DFT results

Q: What does HSE06 hybrid DFT give for Ca₂MgSi₂O₇ (dicalcium magnesium disilicate) (C2/c)?
A: The unit cell volume (48 atoms) is 628.3 Å³.

Task: estimate the PET-MAD-S 1.6 (machine-learned potential) result for SrCaAg4Al4 (Imma).
Answer: unit cell volume 856.1 Å³ and number of formula units Z 4

Q: What does DFT (PBE) give for perovskite potassium trifluoroferrate(II) (remark: not the ground state)?
A: The unit cell volume is 71.88 Å³ and the number of atoms in the cell is 5.

Q: What does r2SCAN-L give for ordered Zr₀.₅Ti₁.₅CS (P3m1)?
A: The unit cell volume is 106.1 Å³ and the number of atoms in the cell is 8.

Q: What does HISS give for NbNaCs₂Se₄ (I4̄2m)?
A: The unit cell volume (Z = 2) is 568.3 Å³.

Q: What does vdW-DF-cx give for pyrite-type platinum diarsenide?
A: The unit cell volume is 215.4 Å³ and the number of atoms in the cell is 12.

Q: What does r2SCAN meta-GGA give for CaCoGe2 (Cmcm)?
A: The unit cell volume (Z = 4) is 289.8 Å³.

Q: What does DFT (PBEsol) give for LiAuF₆ (lithium hexafluoroaurate) (R3̄) (remark: doubtful)?
A: The unit cell volume (hexagonal axes) is 303.9 Å³ and the number of atoms in the cell is 24.

Q: What does r2SCAN meta-GGA give for BiSn₃Zn₄Sr₂ (P4̄m2)?
A: The unit cell volume (Z = 1) is 252.5 Å³.

Q: What does r2SCAN meta-GGA give for ordered BaEuIn₀.₅Ga₁.₅Al₂ (I4mm)?
A: The unit cell volume (24 atoms) is 644.9 Å³.

Task: estimate the HSE06 hybrid DFT result for MgIr₃ (Cmmm).
Answer: unit cell volume 113.8 Å³ and number of atoms in the cell 8

Task: estimate the DFT (PBEsol) result for HfThF8 (I-4m2).
Answer: unit cell volume (Z = 2) 280.1 Å³ and volume per atom 14.01 Å³

Q: What does HISS give for CoTa (Immm)?
A: The unit cell volume is 167.0 Å³ and the number of formula units Z is 6.

Task: estimate the r2SCAN meta-GGA result for KVF₆ (potassium hexafluorovanadate(V)) (Ia3̄).
Answer: unit cell volume (64 atoms) 976.6 Å³

Q: What does r2SCAN meta-GGA give for Sn₂GaAgBa (I4̄m2)?
A: The unit cell volume is 272.8 Å³ and the number of atoms in the cell is 10.

Task: estimate the r2SCAN meta-GGA result for ReSrBaN₃ (P6₃/mmc).
Answer: unit cell volume 249.7 Å³ and number of formula units Z 2